Computed values

According to r²SCAN, AgPdNbO4 in I4/mmm has a volume of the conventional unit cell of 395.4 Å³ and a number of atoms in the cell of 28. At the GGA-PBEsol level, Rb3TlLa2In2O8 in C2/m shows a volume of the conventional unit cell (Z = 2) of 553.0 Å³. According to GFN1-xTB (tight binding), GeSi3C4 in R3m has a volume of the conventional unit cell (hexagonal axes) of 276.4 Å³, a number of formula units Z of 3 and a volume per atom of 11.52 Å³. According to PET-OMAD-S (machine-learned potential), HgCu2 in P-3m1 has a volume of the conventional unit cell (3 atoms) of 44.38 Å³ and a volume per atom of 14.79 Å³.